Ag2O4SiZn [Pc, No. 7] / r2SCAN+SOC (remark: The undoped crystal's own electrons and holes change the coefficient by 10 μV/K or more up to 10¹⁹ per cm³ at 900 K, and the second set's often at heavier doping and lower temperature too. Those values, of which some even have their sign reversed, hang on the gap, and on giving electrons and holes the same relaxation time. r2SCAN usually makes a gap too narrow. HSE06 gives these bands a gap of 2.18 eV; The holes are so heavy that they may hop rather than move in bands, which the calculation assumes) / undoped Seebeck coefficient (best conducting, 600 K): -690 μV/K / undoped Seebeck coefficient (best conducting, 900 K): -480 μV/K / undoped Seebeck coefficient (second, 600 K): -758 μV/K / undoped Seebeck coefficient (second, 900 K): -512 μV/K / undoped Seebeck coefficient (third, 600 K): -776 μV/K / undoped Seebeck coefficient (third, 900 K): -526 μV/K
CuSSrTe2Y [Cmcm, No. 63] / r2SCAN+SOC (remark: The undoped crystal's own electrons and holes change the coefficient by 10 μV/K or more up to 10¹⁸ per cm³ at 900 K, and the second set's often at heavier doping and lower temperature too. Those values hang on the gap, and on giving electrons and holes the same relaxation time. r2SCAN usually makes a gap too narrow. HSE06 gives these bands a gap of 1.04 eV) / undoped Seebeck coefficient (a, 600 K): -15 μV/K / undoped Seebeck coefficient (a, 900 K): -36 μV/K / undoped Seebeck coefficient (b, 600 K): 44 μV/K / undoped Seebeck coefficient (b, 900 K): 46 μV/K / undoped Seebeck coefficient (c, 600 K): -408 μV/K / undoped Seebeck coefficient (c, 900 K): -351 μV/K